First-principles data

compound	space group	case	functional	remark	result
Ba₂LaSbO₆	C2/m, #12	-	r²SCAN	-	density 6.49 g/cm³; energy above competing phases -78 meV/atom; cohesive energy 5.62 eV/atom
C₂H₄CuN₈O₂	P-1, #2	-	r2SCAN+rVV10	-	shear modulus 15.7 GPa; Young's modulus 41.6 GPa; Poisson ratio 0.32; density 2.45 g/cm³; hydrostatic bulk modulus 29.9 GPa; universal anisotropy index 3.6
a-(SiO₂)₀.₈₁(P₂O₅)₀.₁₀₁(Al₂O₃)₀.₀₈₉	-	-	r2SCAN+rVV10	a learned potential made the glass; the cells have voids	harmonic heat capacity (100 K) 0.263 J/(g K); harmonic heat capacity (150 K) 0.414 J/(g K); harmonic heat capacity (200 K) 0.540 J/(g K); harmonic heat capacity (250 K) 0.647 J/(g K); harmonic heat capacity (300 K) 0.736 J/(g K); harmonic heat capacity (400 K) 0.874 J/(g K)
monoclinic Ba₂BiTaO₆	-	point defect Ba_Bi	HSE	The perfect crystal gains by a distortion that a defect or a carrier set off in another calculation, so it is probably unstable at 0 K, and these numbers are for the undistorted form	transition level above valence band (+1/-1) 0.45 eV; transition level below conduction band (+1/-1) 3.09 eV
MgCd₂SSe₂	Cmc2₁, #36	-	GGA-PBEsol	-	hole mass (harmonic mean over directions) 0.381 m_e
NaGe₃P₃	Pmc2₁, #26	-	r²SCAN	-	highest polar longitudinal frequency 400 cm-1
orthorhombic WO₃	Pbcn, #60	point defect S_O, Wyckoff 8d, x = 0.22, y = 0.49, z = 0.01	r2SCAN with HSE06 band edges	further charges may be stable	zero phonon line (hole capture at charge 0) 2.17 eV; relaxation energy (hole capture at charge 0) 1.00 eV; mean phonon energy (hole capture at charge 0) 58 meV; lower bound on the Huang Rhys factor (hole capture at charge 0) 17.1; classical barrier to nonradiative capture (hole capture at charge 0) 0.35 eV; emission peak if radiative (hole capture at charge 0) 1.18 eV
Li₄HfTiO₆	C2, #5	-	r²SCAN	-	theoretical least direct gap 3.92 eV; theoretical band gap with spin-orbit coupling 3.84 eV
VMnB₃	Cmcm, #63	-	r²SCAN	-	resistivity times mean free path along worst axis 32.1 ×10⁻¹⁶ Ω m²
Cd₂HgSeTe₂	Cm, #8	-	r²SCAN	-	electron effective mass 0.05 electron masses
wurtzite-stannite Ag₂HgSnSe₄	-	-	r2SCAN+rVV10	-	electrons per atom (filled shells, Ag 4d) 9.8; band centre from the Fermi level (filled shells, Ag 4d) -3.48 eV; electrons per atom (filled shells, Hg 5d) 10; band centre from the Fermi level (filled shells, Hg 5d) -6.93 eV; electrons per atom (filled shells, Sn 5s) 1.3; band centre from the Fermi level (filled shells, Sn 5s) -8.52 eV
KCa₂Cd₂Sb₃	Pnma, #62	-	r2SCAN+rVV10	-	field gradient Vzz (K) 2.18 ×10²¹ V/m²; field gradient's asymmetry (K) 0.74; quadrupole coupling size (K) 3.18 MHz; highest NQR line (K) 1.73 MHz
In₂HfO₅	Pnma, #62	at 300 kelvin	r²SCAN	-	lattice thermal conductivity within one 100 nm grain (a) 2.2 W/(m K); lattice thermal conductivity within one 100 nm grain (b) 2.4 W/(m K); lattice thermal conductivity within one 100 nm grain (c) 1.8 W/(m K)
benitoite-type BaSi₄O₉	-	point defect Siᵢ	HSE	further charges may be stable	zero phonon line (hole capture at charge +1) 3.14 eV; relaxation energy (hole capture at charge +1) 1.22 eV; emission peak if radiative (hole capture at charge +1) 1.92 eV; emission width at 300 K (hole capture at charge +1) 0.82 eV
Ti3AuN	Cmcm	-	r²SCAN	-	absorption of a small sphere in water (400 to 700 nm) 16 μm²/μm³; absorption of a small sphere in water (700 to 1350 nm) 4.6 μm²/μm³
Ta₂Ru₄ZnSn	Fd-3m, #227	(110) surface	r²SCAN	-	surface energy 2.49 J/m²